DFT results

Compound	Symmetry	Case	Theory	Result
LaInN	P4/nmm	-	GGA-PBEsol	minimum optical phonon frequency ω_min at the Γ point (imaginary modes negative) 27.46 cm^-1
TiSi3C4	P-4m2	at 8 GPa	r²SCAN	minimum optical phonon frequency ω_min at the Γ point (imaginary modes negative) 184.0 cm^-1; average κL at 300 K 143.1 W/mK; phonon thermal conductivity perpendicular to the c-axis at 300 K 181.7 W/mK; κL along the c axis at 300 K 65.95 W/mK; isotopically pure lattice thermal conductivity κ_pure at 300 K, averaged over x, y and z 162.7 W/mK
monoclinic KMgCuS2	#13	under an applied pressure of 4.5 GPa	PET-OMat-S+D3(BJ) (machine-learned potential)	minimum optical phonon frequency ω_min at the Γ point (imaginary modes negative) 44.72 cm^-1
cubic TaFeIrAl	#216	-	PET-OMat-S (machine-learned potential)	minimum optical phonon frequency ω_min at the Γ point (imaginary modes negative) 156.7 cm^-1